Crystal; Space group; System; Method; Result
potassium gold chloride KAuCl₄; P2₁/c, monoclinic; +0.8% uniaxial deformation along [010]; r²SCAN; longest K bond length in the first coordination shell 3.564 angstrom
Rb₂K₂AuBr₂Cl; P2/m, monoclinic; under biaxial strain of +3.6% in the (001) plane; HSE; "longest K bond length in the first coordination shell 3.491 angstrom; out-of-plane strain ε⊥ for the (001) orientation -3.752 %"